Computed values

1. zinc-blende aluminium phosphide in F-43m, Ti_Al center, in the growth that favours it most: r2SCAN with HSE06 band edges formation energy E_f of the defect with charge +1 for a Fermi level at the top of the valence band 0.69 eV, formation energy E_f of the defect with charge 0 for a Fermi level at the top of the valence band 2.04 eV, formation energy E_f of the defect with charge -1 for a Fermi level at the top of the valence band 4.25 eV, formation energy E_f of the defect with charge -2 for a Fermi level at the top of the valence band 7.50 eV
2. monoclinic Cs2BiInBr6 in P2_1/c: r2SCAN+rVV10 shifted to the HSE06 gap calculated offset of the absorption onset above the band gap 0.08 eV, energy at which direct absorption first reaches 10 per micrometre 2.28 eV, linear absorption coefficient (direct transitions, 589 nm) 7.0 per μm, limiting efficiency of a 0.5-micrometre-thick solar cell based on the direct absorption spectrum 29.3 %
3. Ag2V2O7 in C2/m: DFT-r2SCAN average net Bader charge per Ag atom 1.12 e, average net Bader charge per V atom 2.27 e, average net Bader charge per O atom -0.97 e
4. orthorhombic Cd2GeP4 in Pnma, holes: r2SCAN + SOC (remark: The undoped crystal's own electrons and holes change the coefficient by 10 μV/K or more up to 10¹⁸ per cm³ at 900 K, and the second set's often at heavier doping and lower temperature too. Those values hang on the gap, and on giving electrons and holes the same relaxation time. r2SCAN usually makes a gap too narrow. HSE06 gives these bands a gap of 1.26 eV) Seebeck coefficient α for a doping density of 1e+18/cm³ at 600 K 592 μV K⁻¹, Seebeck coefficient α for a doping density of 1e+19/cm³ at 600 K 396 μV K⁻¹, Seebeck coefficient α for a doping density of 1e+20/cm³ at 600 K 207 μV K⁻¹, Seebeck coefficient α for a doping density of 1e+21/cm³ at 600 K 74 μV K⁻¹
5. C4H6Mn2O6 in P21/c: r2SCAN+U+rVV10 bulk/shear modulus ratio 2.21, longitudinal sound velocity 5.12 km s⁻¹, shear sound velocity 2.72 km s⁻¹, Debye sound velocity vD 3.04 km s⁻¹, θD 428 K, minimum lattice thermal conductivity κ_min 1.3 W/(m·K)
6. monoclinic BaWN3 in P2_1/c: DFT-r2SCAN N–N nearest-neighbor distance 1.35 Å, shortest W–N distance 1.77 Å, shortest Ba–N distance 2.83 Å
7. Sb in place of Si at the interface of TiN(001) on Si(001), 1.35×10¹⁴ per cm²: DFT-HSE06 (remark: a nearly equal site gives another shift; a lone dopant may differ; an idealized interface; the same calculation in r2SCAN failed its lab check) electron Schottky barrier height 0.90 eV, hole Schottky barrier height 0.25 eV
8. orthorhombic Cr2CN in Pmm2: DFT-r2SCAN normalized volume derivative of the magnetic moment, (V/M)(dM/dV) 9.25, bulk modulus −V(∂P/∂V) 331 GPa
9. trigonal CdTiSO6 in P312: DFT-PBEsol lowest zone-center optical phonon frequency (negative if imaginary) 45.42 cm⁻¹, direction-averaged optical dielectric constant 4.835, long-wavelength index of refraction (isotropic average) 2.199, linear birefringence (e-ray index minus o-ray index) -0.327
10. amorphous silicon-selenium (13 at.% Si and 87 at.% Se): r2SCAN+rVV10 (remark: a learned potential made the glass) mean Born effective charge of selenium -0.34 e, mean Born effective charge of silicon 2.27 e
11. hexagonal Ti2AgC in P6_3/mmc: DFT-r2SCAN Ti 3d electron count per atom (filled states) 2.8, occupied Ti 3d band center relative to the Fermi level -2.25 eV, Ag 4d electron count per atom (filled states) 9.8, occupied Ag 4d band center relative to the Fermi level -4.89 eV, C 2p electron count per atom (filled states) 3.4, occupied C 2p band center relative to the Fermi level -3.57 eV
12. rhombohedral CoAuSn6 in R-3, Pt_Au center, 1 in 4: optB88-vdW (remark: doubtful: it includes the strain energy of another functional's geometry) substitution energy -0.41 eV